| Compound | Space group | Case | Method | Remark | Result |
|---|---|---|---|---|---|
| BaHN | I4mm | - | DFT-PBEsol | - | lowest optical phonon at the zone centre (negative if imaginary) 161.1 cm⁻¹; mean electronic relative permittivity 5.145; long-wavelength refractive index (mean over directions) 2.268 |
| CsLiHgTe2 | I-4m2 | Fe on Li's site | r²SCAN+rVV10 with HSE06 band edges | further charges may be stable | emission width at 300 K (electron capture at charge +2) 0.25 eV |